1. clinocervantite (SbO2): r²SCAN with independent particles and HSE06's gap, at 589 nm Δn at 589 nm (for hν < direct Eg) 0.138, n at 589 nm (for ħω < direct Eg) 2.20
2. clinopyroxene CaZnGe2O6: r²SCAN with independent particles and HSE06's gap, at 589 nm Δn at 589 nm (for hν < direct Eg) 0.050, n at 589 nm (for ħω < direct Eg) 1.83
3. Hg6(PF6)Te4F3 in #1: r²SCAN with independent particles and HSE06's gap, at 589 nm Δn at 589 nm (for hν < direct Eg) 0.163, n at 589 nm (for ħω < direct Eg) 2.10
4. LiScCl4 in #10: r²SCAN+rVV10 with independent particles and HSE06's gap, at 589 nm Δn at 589 nm (for hν < direct Eg) 0.100, n at 589 nm (for ħω < direct Eg) 1.85
5. SnSbSF3 in #1: r²SCAN with independent particles and HSE06's gap, at 589 nm Δn at 589 nm (for hν < direct Eg) 0.222, n at 589 nm (for ħω < direct Eg) 2.17